Compound, Symmetry, System, Method, Remark, Result
interface between Ru and GaP(110), -, -, r2SCAN with HSE06 band edges, this method failed a lab check: a barrier's change between two contacts on one III–V crystal; this method failed a lab check: a barrier's change between two nitrides or other such compounds on Si or Ge, φ_Bn 1.11 eV; φ_Bp 1.12 eV
TiH2Cl3, P63/mmc, -, r2SCAN+U+rVV10, -, hole effective mass m_h* in the (001) plane 12 mₑ; hole effective mass along the c axis 0.96 mₑ
Mo3Se4, R-3m, -, PBEsol+SOC, "not the ground state; doubtful: a missing or small moment may come from starting with too little spin, or none", mean density of states in a window of roughly ±0.2 eV centred on E_F 1.415 states/eV per atom; largest local magnetic moment (spin contribution) 0.768 Bohr magnetons; max. abs. orbital moment on a single atom 0.058 Bohr magnetons
Na2GeTeS4, I-4, -, r2SCAN shifted to the HSE06 gap, -, computed excess of the optical onset over the energy gap 0.06 eV; lowest photon energy with direct absorption coefficient α_dir ≥ 10 μm⁻¹ 2.84 eV; direct absorption coefficient at 589 nm 0.00 per μm; η_max of an ideal 0.5 μm thick solar cell (direct transitions only) 8.1 %
Ca3(BH4)3(BO3), Cmc21, "Ca migration by the vacancy mechanism, charge: 2, path: the easiest that leads in all three directions", r2SCAN on a learned potential's paths, -, migration energy for three-dimensional diffusion 1.80 eV
AuNi2FeN, P4/mmm, -, DFT-r2SCAN, -, cell volume per atom 11.3 Å3/atom
LiBrO4, I-4, -, r2SCAN+rVV10, -, net spin moment 0.00 μ_B/atom
BaUO6PF, P21/c, -, DFT-r2SCAN, without LO-TO splitting, highest phonon wavenumber at q = 0 (without LO–TO splitting) 1142 1/cm
ZnVO(PO4), C2/c, -, r2SCAN+U and HSE06, -, "centre of the most intense infrared absorption band 596 1/cm; infrared intensity I_IR of the strongest IR-active phonon 1251 km/mol; total infrared absorption intensity 7003 km/mol; ω_LO,max 1150 1/cm"
CuIrSrBa, R3m, -, r2SCAN+rVV10, -, wavelength of the reflectance dip 560 nm; R_min at the reflectivity dip 39 %
HgMg3S4, Pmn21, electrons, HSE06 with spin–orbit coupling, -, thermopower at 300 K for a doping level of 1e+18 cm⁻³ -330 μV K⁻¹; thermopower at 300 K for a doping level of 1e+19 cm⁻³ -149 μV K⁻¹; thermopower at 300 K for a doping level of 1e+20 cm⁻³ -41 μV K⁻¹
ScGdS3, Pnma, -, r2SCAN shifted to the HSE06 gap, -, long-wavelength refractive index 2.60; high-frequency dielectric constant ε_∞ 6.76; n(589 nm) 2.79; birefringence in the long-wavelength limit 0.065; birefringence (λ = 589 nm) 0.084; ν_d 10
VMg2F6, P42/mnm, -, r2SCAN with spin–orbit coupling, -, vanadium orbital moment m_orb for S ∥ c -0.025 Bohr magnetons; V orbital moment for magnetization along the a axis -0.026 Bohr magnetons
Y7OsBr12, R-3, 189Os Mössbauer spectrum, r2SCAN+rVV10, -, Os Mössbauer isomer shift with respect to the ¹⁸⁹Ir source -2.99 mm/s
VAgOF4, P21/c, -, DFT-r2SCAN, -, single-crystal elastic constant C11 46.7 GPa; single-crystal elastic constant C12 24.8 GPa; single-crystal elastic constant C13 15.5 GPa; single-crystal elastic constant C22 45.8 GPa; single-crystal elastic constant C23 19.3 GPa; single-crystal elastic constant C33 43.7 GPa
Ga2Li8As2S3, P-3m1, -, DFT-r2SCAN, -, bulk modulus B_0 47 GPa